DFT results

When Ba(N3)2 [P21/m, no. 11] is calculated with r2SCAN, the m_e* (DOS) is 1.8 mₑ, the effective DOS N_c (T = 300 K) is 6e+19 cm^-3, the energy separation between the two lowest conduction bands is 0.25 eV, the hole effective mass m_p* is 5.3 mₑ, the valence band DOS mass is 6.0 mₑ and the effective DOS N_v (T = 300 K) is 3.7e+20 cm^-3.
We ran r²SCAN+U on Ca(VO)2(PO4)2·4H2O [P1, no. 1] and found that its m_e* (DOS) is 11 mₑ, its effective DOS N_c (T = 300 K) is 9.8e+20 cm^-3, its energy separation to the next conduction band of the same spin is 0.00 eV, its absolute energy difference between the majority- and minority-spin conduction band edges is 0.75 eV, its hole effective mass m_p* is 6.1 mₑ and its valence band DOS mass is 4.9 mₑ.
We ran r²SCAN+rVV10 on C8H10N4OS2 [P21, no. 4] and found that its m_e* (DOS) is 4.2 mₑ, its effective DOS N_c (T = 300 K) is 2.1e+20 cm^-3, its energy separation between the two lowest conduction bands is 0.00 eV, its hole effective mass m_p* is 2.7 mₑ, its valence band DOS mass is 2.9 mₑ and its effective DOS N_v (T = 300 K) is 1.3e+20 cm^-3.
When C15H12O5 [P-1, no. 2] is calculated with r²SCAN+rVV10, the m_e* (DOS) is 4.4 mₑ, the effective DOS N_c (T = 300 K) is 2.3e+20 cm^-3, the energy separation between the two lowest conduction bands is 0.30 eV, the hole effective mass m_p* is 12 mₑ, the valence band DOS mass is 10 mₑ and the effective DOS N_v (T = 300 K) is 8e+20 cm^-3.
When NaCo3(HAsO4)2(AsO4) [C2/c, no. 15] is calculated with r²SCAN+U, the m_e* (DOS) is 0.41 mₑ, the effective DOS N_c (T = 300 K) is 6.6e+18 cm^-3, the energy separation to the next conduction band of the same spin is 0.24 eV, the hole effective mass m_p* is 18 mₑ, the valence band DOS mass is 10 mₑ and the effective DOS N_v (T = 300 K) is 8.2e+20 cm^-3.
When CsK2CrF6 [P21/c, no. 14] is calculated with r²SCAN+U, the m_e* (DOS) is 13 mₑ, the effective DOS N_c (T = 300 K) is 1.1e+21 cm^-3, the energy separation to the next conduction band of the same spin is 0.00 eV, the absolute energy difference between the majority- and minority-spin conduction band edges is 0.70 eV, the valence band DOS mass is 28 mₑ and the effective DOS N_v (T = 300 K) is 3.7e+21 cm^-3.
We ran r2SCAN on Sr2CuO2Cl [R-3m] and found that its m_e* (DOS) is 1.1 mₑ, its effective DOS N_c (T = 300 K) is 2.8e+19 cm^-3, its energy separation between the two lowest conduction bands is 1.31 eV, its hole effective mass m_p* is 19 mₑ, its valence band DOS mass is 27 mₑ and its effective DOS N_v (T = 300 K) is 3.5e+21 cm^-3.
We ran r²SCAN+rVV10 on K8Bi2Te [Immm] and found that its m_e* (DOS) is 0.16 mₑ, its effective DOS N_c (T = 300 K) is 1.6e+18 cm^-3, its energy separation between the two lowest conduction bands is 1.18 eV, its hole effective mass m_p* is 2.3 mₑ, its valence band DOS mass is 3.9 mₑ and its effective DOS N_v (T = 300 K) is 1.9e+20 cm^-3.
We ran r2SCAN on FrLiNd2O4 [Cmcm, no. 63] and found that its m_e* (DOS) is 0.74 mₑ, its effective DOS N_c (T = 300 K) is 1.6e+19 cm^-3, its energy separation between the two lowest conduction bands is 0.23 eV, its hole effective mass m_p* is 5.1 mₑ, its valence band DOS mass is 6.7 mₑ and its effective DOS N_v (T = 300 K) is 4.4e+20 cm^-3.
We ran r2SCAN on NaFeN [P21/c, no. 14] and found that its m_e* (DOS) is 1.5 mₑ, its effective DOS N_c (T = 300 K) is 4.8e+19 cm^-3, its energy separation to the next conduction band of the same spin is 0.49 eV, its hole effective mass m_p* is 2.0 mₑ, its valence band DOS mass is 3.5 mₑ and its effective DOS N_v (T = 300 K) is 1.7e+20 cm^-3.
We ran r²SCAN+U on Li2Mn3TeO8 [C2/c, no. 15] and found that its m_e* (DOS) is 5.5 mₑ, its effective DOS N_c (T = 300 K) is 3.2e+20 cm^-3, its energy separation to the next conduction band of the same spin is 0.13 eV, its hole effective mass m_p* is 6.6 mₑ, its valence band DOS mass is 11 mₑ and its effective DOS N_v (T = 300 K) is 9.5e+20 cm^-3.
When Ba5NbN5 [Pbcm, no. 57] is calculated with r2SCAN, the m_e* (DOS) is 0.51 mₑ, the effective DOS N_c (T = 300 K) is 9.2e+18 cm^-3, the energy separation between the two lowest conduction bands is 0.21 eV, the hole effective mass m_p* is 3.9 mₑ, the valence band DOS mass is 4.2 mₑ and the effective DOS N_v (T = 300 K) is 2.2e+20 cm^-3.
When BaTeO3 [P21/c, no. 14] is calculated with r2SCAN, the m_e* (DOS) is 2.7 mₑ, the effective DOS N_c (T = 300 K) is 1.1e+20 cm^-3, the energy separation between the two lowest conduction bands is 0.11 eV, the hole effective mass m_p* is 7.3 mₑ, the valence band DOS mass is 19 mₑ and the effective DOS N_v (T = 300 K) is 2.1e+21 cm^-3.
We ran r²SCAN+rVV10 on Ba8Sb5I [I-4, no. 82] and found that its m_e* (DOS) is 0.78 mₑ, its effective DOS N_c (T = 300 K) is 1.7e+19 cm^-3, its energy separation between the two lowest conduction bands is 0.02 eV, its hole effective mass m_p* is 0.71 mₑ, its valence band DOS mass is 1.3 mₑ and its effective DOS N_v (T = 300 K) is 3.8e+19 cm^-3.
We ran r²SCAN+rVV10 on Cs2NaAcI6 [Fm-3m, no. 225] and found that its m_e* (DOS) is 2.3 mₑ, its effective DOS N_c (T = 300 K) is 8.6e+19 cm^-3, its energy separation between the two lowest conduction bands is 0.00 eV, its hole effective mass m_p* is 1.4 mₑ, its valence band DOS mass is 5.8 mₑ and its effective DOS N_v (T = 300 K) is 3.5e+20 cm^-3.
When Cs2SnAs2 [Ibam] is calculated with r²SCAN+rVV10, the m_e* (DOS) is 3.5 mₑ, the effective DOS N_c (T = 300 K) is 1.6e+20 cm^-3, the energy separation between the two lowest conduction bands is 0.01 eV, the hole effective mass m_p* is 1.1 mₑ, the valence band DOS mass is 1.1 mₑ and the effective DOS N_v (T = 300 K) is 2.8e+19 cm^-3.
We ran r²SCAN+rVV10 on CsLaMgBr6 [P-31c, no. 163] and found that its m_e* (DOS) is 45 mₑ, its effective DOS N_c (T = 300 K) is 7.6e+21 cm^-3, its energy separation between the two lowest conduction bands is 0.00 eV, its hole effective mass m_p* is 6.9 mₑ, its valence band DOS mass is 14 mₑ and its effective DOS N_v (T = 300 K) is 1.3e+21 cm^-3.
We ran r²SCAN+rVV10 on Cs2LiCmCl6 [Fm-3m, no. 225] and found that its m_e* (DOS) is 21 mₑ, its effective DOS N_c (T = 300 K) is 2.5e+21 cm^-3, its energy separation to the next conduction band of the same spin is 0.14 eV, its absolute energy difference between the majority- and minority-spin conduction band edges is 1.01 eV, its hole effective mass m_p* is 2.7 mₑ and its valence band DOS mass is 8.4 mₑ.
We ran r²SCAN+rVV10 on C24H31BN9Tl [R3m] and found that its m_e* (DOS) is 9.9 mₑ, its effective DOS N_c (T = 300 K) is 7.9e+20 cm^-3, its energy separation between the two lowest conduction bands is 0.00 eV, its hole effective mass m_p* is 1.5 mₑ, its valence band DOS mass is 1.6 mₑ and its effective DOS N_v (T = 300 K) is 4.9e+19 cm^-3.
When La2Ta3O8S2 [Pnnm] is calculated with r2SCAN, the m_e* (DOS) is 7.4 mₑ, the effective DOS N_c (T = 300 K) is 5e+20 cm^-3, the energy separation between the two lowest conduction bands is 0.00 eV, the valence band DOS mass is 17 mₑ, the effective DOS N_v (T = 300 K) is 1.7e+21 cm^-3 and the energy separation ΔE to the next valence band is 0.00 eV.
We ran r2SCAN on WSb2O6 [P-1, no. 2] and found that its m_e* (DOS) is 1.7 mₑ, its effective DOS N_c (T = 300 K) is 5.5e+19 cm^-3, its energy separation between the two lowest conduction bands is 0.65 eV, its hole effective mass m_p* is 1.4 mₑ, its valence band DOS mass is 3.0 mₑ and its effective DOS N_v (T = 300 K) is 1.3e+20 cm^-3.
When UTiI6 [C2/m] is calculated with r²SCAN+U+rVV10, the m_e* (DOS) is 3.5 mₑ, the effective DOS N_c (T = 300 K) is 1.6e+20 cm^-3, the energy separation to the next conduction band of the same spin is 0.23 eV, the absolute energy difference between the majority- and minority-spin conduction band edges is 1.18 eV, the hole effective mass m_p* is 5.2 mₑ and the valence band DOS mass is 2.8 mₑ.
We ran r²SCAN+U on La3Mn2Sb3O14 [R-3m, no. 166] and found that its m_e* (DOS) is 0.29 mₑ, its effective DOS N_c (T = 300 K) is 3.9e+18 cm^-3, its energy separation to the next conduction band of the same spin is 1.66 eV, its absolute energy difference between the majority- and minority-spin conduction band edges is 0.07 eV, its hole effective mass m_p* is 7.2 mₑ and its valence band DOS mass is 8.1 mₑ.
We ran r²SCAN+rVV10 on Tl2BeGeTe4 [I-42m, no. 121] and found that its m_e* (DOS) is 0.87 mₑ, its effective DOS N_c (T = 300 K) is 2.1e+19 cm^-3, its energy separation between the two lowest conduction bands is 0.63 eV, its hole effective mass m_p* is 0.54 mₑ, its valence band DOS mass is 1.2 mₑ and its effective DOS N_v (T = 300 K) is 3.4e+19 cm^-3.